crystal & space group & system & method & remark & result \\
\hline
cubic HfW$_2$O$_8$ & P2$_1$3 & $\mathrm{Cl_{O}}$, 4a position with (x, y, z) = (0.48, 0.48, 0.48) & r2SCAN with HSE06 band edges & further charges may be stable & unpaired-spin count for q = +1 0.00; unpaired-spin count for q = 0 1 \\
monoclinic BaZn$_2$(PO$_4$)$_2$ & P2$_1$/c & $\mathrm{N_{O}}$, 4e (0.23, 0.08, 0.8) & r2SCAN with HSE06 band edges & - & unpaired-spin count for q = +1 2; unpaired-spin count for q = 0 1; unpaired-spin count for q = -1 0.00 \\
Bi3Al5O12 & Ia-3d & Cl on O's site & r2SCAN with HSE06 band edges & - & unpaired-spin count for q = +1 0.00; unpaired-spin count for q = 0 1; unpaired-spin count for q = -1 0.00 \\
spinel AgIn$_5$S$_8$ & - & $\mathrm{S_{i}}$ & r2SCAN with HSE06 band edges & - & unpaired-spin count for q = +3 1; unpaired-spin count for q = +2 0.00; unpaired-spin count for q = +1 1; unpaired-spin count for q = 0 0.00 \\
tetragonal Cu$_2$InAlS$_4$ & I$\bar{4}$ & $\mathrm{Si_{Al}}$ & r2SCAN with HSE06 band edges & further charges may be stable & unpaired-spin count for q = +1 0.00; unpaired-spin count for q = 0 1 \\
dolomite CaMg(CO$_3$)$_2$ & R$\bar{3}$ & $\mathrm{Cl_{O}}$ & r2SCAN with HSE06 band edges & - & unpaired-spin count for q = +1 0.00; unpaired-spin count for q = 0 1; unpaired-spin count for q = -1 0.00 \\
trigonal Mo$_2$SeS$_3$ & P3m1 & $\mathrm{V_{S}}$, 1b position, fractional coordinates 1/3, 2/3, 0.88 & r2SCAN+rVV10 with HSE06 band edges & - & unpaired-spin count for q = 0 0.00; unpaired-spin count for q = -1 1 \\
příbramite (CuSbSe$_2$) & Pnma & $\mathrm{Te_{Sb}}$ & r2SCAN+rVV10 with HSE06 band edges & - & unpaired-spin count for q = +1 0.00; unpaired-spin count for q = 0 1; unpaired-spin count for q = -1 0.00 \\